Calculated properties

Calculations on monoclinic AsCLi$_{2}$O$_{7}$V (P2$_{1}$/m, no. 11) with r²SCAN yield a magnetic moment of 0.00 μB per formula unit. Calculations on ZrNb7 (P4/mmm) with r²SCAN yield a magnetic moment of 0.00 μB per formula unit. With r²SCAN, we obtain for trigonal Ga$_{2}$Ge$_{2}$La (P-3m1, no. 164) a magnetic moment per formula unit of 0.00 μB. With r²SCAN+U, we obtain for orthorhombic FeK$_{2}$NaO$_{3}$ (Cmme, no. 67) a net magnetic moment of 0.00 μB/formula unit. Calculations on tetragonal GdSiZn (I4$_{1}$md, no. 109) with r²SCAN yield a total spin moment per formula unit of 0.00 μB. With r²SCAN+rVV10, we obtain for tetragonal MnTe$_{5}$Zn$_{4}$ (I-4, no. 82) a magnetic moment per formula unit of 0.00 μB. Calculations on hexagonal Co$_{3}$Mg$_{2}$Mn (P6$_{3}$/mmc, no. 194) with PBE yield a total spin moment of 0.00 μB/formula unit. With r²SCAN, we obtain for orthorhombic Ca$_{7}$InN$_{4}$ (Pbam, no. 55) a magnetic moment per formula unit of 0.00 μB.